Computed values

SrLiZn2Ga [Imm2] by HSE06 => unit cell volume 217.4 Å³, number of atoms in the cell 10
BaRhAu2 [R-3m] by PBEsol => unit cell volume (hexagonal axes) 293.2 Å³, number of formula units Z 3
Sb3GaN2As2 [Cmm2] by N12 => unit cell volume (Z = 2) 334.0 Å³
RbKGe2H6 [Pm] by vdW-DF3-opt2 => unit cell volume 168.4 Å³, number of atoms in the cell 10
IrCu11 [P-62m] by SevenNet-l3i5 (machine-learned potential) => unit cell volume (Z = 1) 146.2 Å³, volume per atom 12.19 Å³
Co3AuSn6 [R-3m] by r²SCAN => unit cell volume (hexagonal axes, 30 atoms) 580.2 Å³
Al3PSb2 [I-4m2] by LAK => unit cell volume 324.9 Å³, number of formula units Z 2
Ni2CoSe4 [C2/m] by r²SCAN => unit cell volume (Z = 2) 233.5 Å³, volume per atom 16.68 Å³
MgGa2GeN4 [I-42m] by PBEsol => unit cell volume 184.7 Å³, number of formula units Z 2
ordered GaP0.2As0.4Sb0.4 [Cm] by MACE-MPA-0 (machine-learned potential) => unit cell volume (20 atoms) 506.1 Å³, volume per atom 25.30 Å³
CaYbMg4Bi4 [C2/m] by SevenNet-0 (machine-learned potential) => unit cell volume (Z = 2) 616.3 Å³
Ni3In [I4/mmm] by PBEsol => unit cell volume 99.76 Å³, number of formula units Z 2, volume per atom 12.47 Å³